When the (110) surface of Pb3Sn2S3Se2 (space group I4mm) (5.9 Å film) is calculated with WC, the E_vac − E_VBM is 4.46 eV.
We ran HISS+SOC on an orthorhombic K2PdS2(010) slab (space group Cmc2_1, no. 36) (17.2 Å film) and found that its E_vac − E_VBM is 4.10 eV.
We ran r2SCAN+rVV10 on a tetragonal ordered BeTe0.75Se0.25(102) slab (space group I-42m, no. 121) and found that its E_vac − E_VBM is 5.66 eV.
When a cubic Fr2ScAgCl6(110) slab (space group Fm-3m, no. 225) (11.0 Å film) is calculated with r²SCAN, the E_vac − E_VBM is 6.85 eV.
When a triclinic ordered CuIn0.5Al0.5Se0.5S1.5(010) slab (space group P1, no. 1) (outermost layer Se, subsurface In, from the bulk band edges) is calculated with HSE06, the E_vac − E_VBM is 5.86 eV.
We ran HSE06 on the (100) surface of Ge2SiS4 (space group P21/c) (ending in Ge over S, from the bulk band edges) and found that its E_vac − E_VBM is 6.06 eV.
When the (100) surface of FeTaTe3 (space group P21/m) is calculated with r2SCAN+rVV10, the E_vac − E_VBM is 4.73 eV.
When a monoclinic Mg(H2SO4)2(HSO4)2(010) slab (space group P2_1/c, no. 14) (outermost layer 2 H (out of H2O), subsurface O (out of H2O) and O, from the bulk band edges) is calculated with r2SCAN+rVV10, the E_vac − E_VBM is 8.41 eV.
We ran HSE06 on the (100) surface of Gd4Al4O11 (space group Pm) (ending in 2 O over Gd2Al2, from the bulk band edges) and found that its E_vac − E_VBM is 3.82 eV.
When the (10-10) surface of CsK2Sc(PO4)2 (space group P-3m1) (ending in K (out of KPO) over O, PO (out of KPO) and 2 O, from the bulk band edges) is calculated with HSE06, the E_vac − E_VBM is 5.82 eV.
We ran r²SCAN on the (001) surface of BeAlSiO4(OH) (space group P21/c) (ending in H over half a plane of O, BeO (out of BeSiO2), half a plane of Al, SiO (out of BeSiO2), half a plane of O, O and H, from the bulk band edges) and found that its E_vac − E_VBM is 6.93 eV.
When an orthorhombic Ca3InN3(001) slab (space group Cmcm, no. 63) (5.0 Å film) is calculated with HSE06, the E_vac − E_VBM is 3.99 eV.
We ran r2SCAN+rVV10 on an orthorhombic Sr2MgBiSb(010) slab (space group Cmc2_1, no. 36) (outermost layer Sr, subsurface Sb, from the bulk band edges) and found that its E_vac − E_VBM is 3.25 eV.
We ran r²SCAN on an orthorhombic CrThS3(010) slab (space group Pnma, no. 62) (outermost layer a half layer of Cr, subsurface S, from the bulk band edges) and found that its E_vac − E_VBM is 5.26 eV.
When a sheet of Zr2Sn3S5Se5 (space group Cm) (1 layer) is calculated with LDA, the E_vac − E_VBM is 6.25 eV.
We ran HSE06 on the (0001) surface of Bi2Mg4O9 (space group P-3c1) (ending in Mg over 3 O, from the bulk band edges) and found that its E_vac − E_VBM is 6.84 eV.